formula & symmetry & case & method & remark & result \\
\hline
Al₄AgZnAu₄Sr₂ & C2/m, #12 & - & vdW-DF2 & - & computed Eg 0.00 eV \\
PbRbClF₂ & Cmcm, #63 & - & DFT-r2SCAN & - & energy above the convex hull 11 meV atom⁻¹; crystal binding energy relative to isolated atoms 3.74 eV per atom; volumetric mass density 5.26 g/cm³; heat of formation with spin-orbit effects included -2.345 eV per atom \\
CdTb₂Ge₂ & P4/mbm, #127 & (3 0 1)-oriented surface & DFT-r2SCAN & - & work function 3.63 eV \\
CaSnVF6 & P-31c & - & r2SCAN+U & - & logarithmic volume derivative of the magnetic moment 0.01; bulk modulus 53.1 GPa \\
Lu2PdAg & P4/mmm & +1.5% uniaxial strain along [110] & DFT-PBEsol & doubtful & density of electronic states g(E) within roughly 0.2 eV on either side of the Fermi level 0.562 states/eV per atom; average vF 6.608 10⁵ m/s \\
Ta₂Si(101)–CuAu(101) interface & - & - & r2SCAN+rVV10 & - & work of separation (WoS) 3.57 J/m2; W_adh (upper limit 2 × metal surface energy) 2.81 J/m2; contact angle (CA) 0 degrees; separation between the metal and substrate slabs 1.90 Å \\
ZnSrAsF & P4/nmm, #129 & Vac_As, under the most favorable growth conditions for the defect & r2SCAN with HSE06 band edges & - & defect formation enthalpy with the Fermi energy at midgap 1.17 eV \\
PdNiScSi₃ & I4/mmm, #139 & - & DFT-r2SCAN & - & average volume per atom 14.9 Å³/atom \\
Tl2ZrBr5F & I4mm & - & r2SCAN+rVV10 shifted to the HSE06 gap & - & photon energy hν at the 1 per micron onset of direct absorption 3.95 eV; computed absorption onset relative to the band gap 0.57 eV; photon energy hν at the 10 per micron onset of direct absorption 4.21 eV; 589 nm absorption coefficient due to k-conserving transitions 0.00 per μm; theoretical maximum power conversion efficiency of a 0.5 μm thick solar cell from direct absorption 0.2 % \\
NaCa₃C₄O₁₂ & R32, #155 & - & DFT-HSE06 & - & computed Eg 0.00 eV \\
W2NiRu & Cmcm & (001) surface, no spin & DFT-r2SCAN & - & work function 4.95 eV \\
FeCO₃ & C2/c, #15 & for T = 600 K & r2SCAN+U & - & κph ∥ a 4.1 W/(m K); lattice thermal conductivity along the b axis 3.7 W/(m K); lattice thermal conductivity κl in the c direction 3.7 W/(m K) \\